Computed values

Task: estimate the r2SCAN with HSE06 band edges result for a silicon-for-boron substitution (Si_B) in aragonite-type PrBO3.
Answer: emission width at 300 K (hole capture at charge 0) 0.86 eV

Task: estimate the r2SCAN with HSE06 band edges result for a magnesium-for-yttrium substitution (Mg_Y) in monoclinic YScO2Se (P21/m) (remark: further charges may be stable).
Answer: emission width at 300 K (electron capture at charge 0) 0.45 eV

Q: What does r2SCAN+rVV10 with HSE06 band edges give for an iron interstitial defect (Fe_i) in molybdenite (MoS2) (P63/mmc)?
A: The emission width at 300 K (hole capture at charge 0) is 0.24 eV.

Task: estimate the r2SCAN with HSE06 band edges result for a zirconium-for-lutetium substitution (Zr_Lu) in monoclinic Lu2Si2O7 (C2/m).
Answer: emission width at 300 K (hole capture at charge 0) 0.72 eV

Q: What does r2SCAN with HSE06 band edges give for gallium on the bismuth site (Ga_Bi) in trigonal BiGaTeO6 (P312)?
A: The emission width at 300 K (hole capture at charge -1) is 0.63 eV.

Task: estimate the r2SCAN with HSE06 band edges result for a vacancy on the magnesium sublattice (V_Mg) in tetragonal MgAl2SiN4 (I-42m) (remark: further charges may be stable).
Answer: emission width at 300 K (electron capture at charge -1) 0.61 eV

Q: What does HSE give for a vacancy on the silicon sublattice (V_Si) in 2H-SiC (P63mc)?
A: The emission width at 300 K (electron capture at charge +2) is 0.40 eV.

Q: What does r2SCAN with HSE06 band edges give for a tin-for-aluminum substitution (Sn_Al) in 2H-AlN?
A: The emission width at 300 K (hole capture at charge -1) is 0.67 eV.

Task: estimate the r2SCAN with HSE06 band edges result for a vanadium-for-rhodium substitution in tetragonal Sr2RhTaO6 (I4/m).
Answer: emission width at 300 K (hole capture at charge 0) 0.52 eV

Task: estimate the r2SCAN with HSE06 band edges result for Mn on Tb's site in TbPO4 (I41/amd).
Answer: emission width at 300 K (electron capture at charge 0) 0.81 eV

Task: estimate the r2SCAN with HSE06 band edges result for Pt on Ba's site in Ba4PtTi2O10 (Cmce) (site 8f at 0 0.23 0.1).
Answer: emission width at 300 K (hole capture at charge -2) 0.52 eV

Q: What does r2SCAN with HSE06 band edges give for a vacancy on the nitrogen sublattice (V_N) in orthorhombic Hf3O3N2 (Cmcm) (remark: further charges may be stable)?
A: The emission width at 300 K (electron capture at charge +2) is 0.54 eV.

Task: estimate the r2SCAN with HSE06 band edges result for a tantalum interstitial (Ta_i) in weberite-type Y3TaO7 (C2221).
Answer: emission width at 300 K (hole capture at charge +1) 0.58 eV

Q: What does r2SCAN+rVV10 with HSE06 band edges give for antimony on the indium site (Sb_In) in monoclinic InAl2Sb3 (Cc) (remark: further charges may be stable)?
A: The emission width at 300 K (electron capture at charge +1) is 0.19 eV.

Q: What does r2SCAN with HSE06 band edges give for a carbon-for-oxygen substitution (C_O) in Rh2O3(II)-type Ga2O3 (site 8d at 0.15 0.39 0.4) (remark: further charges may be stable)?
A: The emission width at 300 K (hole capture at charge 0) is 0.67 eV.

Q: What does r2SCAN+rVV10 with HSE06 band edges give for N on S's site in Cs3Pr2PmS6 (C2/m) (site 8j at 0.23 0.34 0.69) (remark: further charges may be stable)?
A: The emission width at 300 K (electron capture at charge 0) is 0.50 eV.